Compound & Space group & Functional & Remark & Result \\
\hline
hexagonal Rh$_{6}$KGe$_{4}$ & P$\bar{6}$m2, hexagonal & r²SCAN & - & cell volume V 172.4 Å³; number of formula units Z 1 \\
CdZn2Se2Te & P3m1 & rMS-RPBEl & - & conventional cell volume (Z = 1) 163.1 Å³; volume per atom 27.19 Å³ \\
rhombohedral AuPtMn$_{2}$Sb$_{2}$ & R3m, rhombohedral & r²SCAN & - & cell volume (hexagonal axes) 378.4 Å³; number of formula units Z 3; volume per atom 21.02 Å³ \\
Li4Cu3AcF12 & Im-3 & r²SCAN+U & - & cell volume (40 atoms) 422.4 Å³ \\
cubic Pb$_{3}$CdS$_{4}$ & Pm$\bar{3}$m, cubic & LDA & - & cell volume V (Z = 1) 191.6 Å³ \\
CsCl-type RuAl & - & SevenNet-l3i5 (machine-learned potential) & - & unit cell volume 27.14 Å³; number of atoms in the cell 2 \\
Ga5P2As2Sb & Imm2 & PBEsol & - & unit-cell volume 454.0 Å³; number of atoms in the cell 20 \\
monoclinic Al$_{3}$In$_{3}$NSb$_{5}$ & Pm, monoclinic & PBEsol & - & unit cell volume (Z = 1) 329.0 Å³; volume per atom 27.42 Å³ \\
Sc5InN6 & C2/m & PET-MAD-S 1.6 (machine-learned potential) & - & volume of the conventional unit cell (24 atoms) 276.7 Å³ \\
orthorhombic Al$_{4}$PtNiCo$_{2}$ & Pmm2, orthorhombic & HISS & doubtful & volume of the conventional unit cell (Z = 1) 99.85 Å³ \\
trigonal Ga$_{3}$AsSb$_{2}$ & P3m1, trigonal & PET-OMAD-S (machine-learned potential) & - & conventional cell volume 159.3 Å³; number of formula units Z 1 \\
monoclinic Al$_{2}$In$_{4}$NSbAs$_{4}$ & Pm, monoclinic & LDA & - & volume of the unit cell 291.2 Å³; number of atoms in the cell 12 \\
orthorhombic In$_{2}$AuCa & Cmcm, orthorhombic & r²SCAN & - & unit cell volume 378.6 Å³; number of atoms in the cell 16 \\
TaMoSe2Te2 & P3m1 & r²SCAN+rVV10 & - & volume of the unit cell 143.9 Å³; number of atoms in the cell 6 \\
tetragonal SnCu$_{2}$O$_{4}$ & I$\bar{4}$2m, tetragonal & SevenNet-l3i5 (machine-learned potential) & doubtful: it relaxed to a cell whose proportions differ from the given one's by over 8% & conventional cell volume (Z = 2) 187.1 Å³ \\
PtCdGa & F-43m & PBEsol & - & unit-cell volume (12 atoms) 232.5 Å³ \\